Simulation summary

DFT (r2SCAN) gives CaRhPdIn in F-43m a unit cell volume of 291.7 Å³, a number of formula units Z of 4 and a volume per atom of 18.23 Å³. DFT (r2SCAN) gives Pd6Cu2Ge in C2/m a unit cell volume (Z = 2) of 254.9 Å³ and a volume per atom of 14.16 Å³.